| compound | space group | system | method | remark | result |
|---|---|---|---|---|---|
| 4H-carborundum | - | missing Si atom | DFT-HSE06 | v_Si can rearrange into a lower defect | transition level above valence band (0/-1) 1.30 eV; transition level below conduction band (0/-1) 1.84 eV; transition level above valence band (-1/-2) 2.42 eV; transition level below conduction band (-1/-2) 0.72 eV; transition level above valence band (-2/-3) 2.69 eV; transition level below conduction band (-2/-3) 0.45 eV |
| TiTaVO₆ | P4₂nm, No. 102 | - | DFT-r2SCAN | - | formation energy -3.1 eV per atom |
| Cs₃MnH₆ | Fm-3m, No. 225 | - | DFT-r2SCAN | - | volume 20 Å³ per atom |
| NaZn₄As₃ | R-3m, No. 166 | - | r2SCAN+SOC | The undoped crystal's own electrons and holes change the coefficient by 10 μV/K or more up to 10¹⁹ per cm³ at 600 K and up to 10²⁰ at 900 K, and the second set's often at heavier doping and lower temperature too. Those values, of which some even have their sign reversed, hang on the gap, and on giving electrons and holes the same relaxation time. r2SCAN usually makes a gap too narrow. HSE06 gives these bands a gap of 0.66 eV | undoped conductivity over relaxation time (a, 300 K) 0.0094 ×10¹⁸ per Ω m s; undoped conductivity over relaxation time (a, 600 K) 0.53 ×10¹⁸ per Ω m s; undoped conductivity over relaxation time (a, 900 K) 2.7 ×10¹⁸ per Ω m s; undoped conductivity over relaxation time (c, 300 K) 0.0033 ×10¹⁸ per Ω m s; undoped conductivity over relaxation time (c, 600 K) 0.19 ×10¹⁸ per Ω m s; undoped conductivity over relaxation time (c, 900 K) 0.83 ×10¹⁸ per Ω m s |
| PtSi/GaSb(110) contact | - | - | DFT-r2SCAN | - | interface energy 0.44 J/m² |
| anhydrite (anhydrous calcium sulfate) | Cmcm, No. 63 | mobile holes (h⁺) | HSE06+SOC | - | Seebeck coefficient at 600 K (doping 1e+18 per cm³) 812 μV/K; Seebeck coefficient at 600 K (doping 1e+19 per cm³) 614 μV/K; Seebeck coefficient at 600 K (doping 1e+20 per cm³) 416 μV/K; Seebeck coefficient at 600 K (doping 1e+21 per cm³) 226 μV/K |
| Tl₂BiNpO₆ | Fm-3m, No. 225 | - | DFT-r2SCAN | - | mean electron effective mass 25.00 electron masses |
| Pd₃Cu₅ | Cmmm, No. 65 | - | DFT-r2SCAN | - | states at the Fermi level 0.35 per eV per atom |
| Ce₂Zn₃Ge₆ | Cmcm, No. 63 | - | DFT-r2SCAN | - | states at the Fermi level 0.31 per eV per atom |
| α-silver gallate | R-3m, No. 166 | Ag 3d5/2 XPS peak | DFT-HSE06 | - | binding energy from the valence band top 365.02 eV |
| corundum-type Mg₄Ta₂O₉ | - | F incorporated on the O sublattice, site 6f at 0.29 0 0.25, in the growth that favours it most | r2SCAN with HSE06 band edges | - | formation energy with Fermi level in mid gap -0.59 eV |
| Sc₄PtC₂ | Cmcm, No. 63 | - | DFT-r2SCAN | - | elastic constant (C11) 224 GPa; elastic constant (C12) 89.2 GPa; elastic constant (C13) 77.8 GPa; elastic constant (C22) 192 GPa; elastic constant (C23) 102 GPa; elastic constant (C33) 186 GPa |
| LiIO4 | P21/c | - | DFT-HSE06 | - | calculated band gap 4.2 eV |
| Zr₀.₇₆₇Ti₀.₂₃₃S₃ | P2₁/m, No. 11 | disordered solid solution | r2SCAN+rVV10 | - | mixing energy 6.6 meV/atom; interaction parameter 0.148 eV per shared site; density 3.60 g/cm³; volume above Vegard's law 0.3 % |
| Cu₄O(SeO₃)₃ | P-1, No. 2 | - | DFT-r2SCAN | - | net magnetic moment 0.0 μB per atom |
| La2CuZnO6 | R-3 | - | DFT-r2SCAN | - | calculated whole band gap of the insulating spin 0.65 eV |